DFT results

r2SCAN predicts that Cu₂Ag₃Au₄ in C2/m, No. 12 has a small-sphere absorption in water over the 400–700 nm range of 34 μm²/μm³ and a small-sphere absorption in water over the 700–1350 nm range of 0.93 μm²/μm³.
r2SCAN predicts that Nb₂Ni₉Al in P4/mmm, No. 123 has a small-sphere absorption in water over the 400–700 nm range of 8.8 μm²/μm³ and a small-sphere absorption in water over the 700–1350 nm range of 2.3 μm²/μm³.
r2SCAN predicts that ordered BaMg₀.₅Zn₃.₅ in P4̄m2, No. 115 has a small-sphere absorption in water over the 400–700 nm range of 21 μm²/μm³ and a small-sphere absorption in water over the 700–1350 nm range of 5.0 μm²/μm³.
r2SCAN predicts that Mg2ZnSn in P4/mmm has a small-sphere absorption in water over the 400–700 nm range of 6.5 μm²/μm³ and a small-sphere absorption in water over the 700–1350 nm range of 4.6 μm²/μm³.